Calculated properties

Co-Nb-Ga compound Co2NbGa (space group P4/mmm, no. 123)
functional: r2SCAN+rVV10
conventional cell volume (Z = 1): 52.24 Å³

gallium(III) sulfide (Ga2S3) (space group I41md, no. 109)
functional: PET-OMat-S (machine-learned potential)
conventional cell volume (Z = 4): 507.3 Å³